Simulation summary

monoclinic Cu$_3$GaSc$_2$O$_6$ (C2/m) was studied in DFT (r2SCAN), where its highest zone-center phonon frequency of the computed cell equals 704.6 cm^-1 and its ΔE$_{mix}$ vs. R$\bar{3}$m ScCuO$_2$ and R$\bar{3}$m GaCuO$_2$ equals 27.24 meV atom⁻¹. Ca4Ag4BiSb3 (Pm) was studied in SevenNet-l3i5 (machine-learned potential), where its highest zone-center phonon frequency of the computed cell equals 162.3 cm^-1 and its ΔE$_{mix}$ vs. Pnma CaAgSb and Pnma CaAgBi equals 0.604 meV atom⁻¹. Within DFT (r2SCAN), orthorhombic zirconium germanate (ZrGeO$_4$) (Cmmm) is found to have a highest zone-center phonon frequency of the computed cell of 805.3 cm^-1. Within DFT (LDA), tetragonal BiSn$_2$In$_2$Sb (P$\bar{4}$m2) (remark: doubtful: the cells may differ in a second way, such as a distortion that only some of them made, so their differences needn't come from the stated change) is found to have a highest zone-center phonon frequency of the computed cell of 113.7 cm^-1.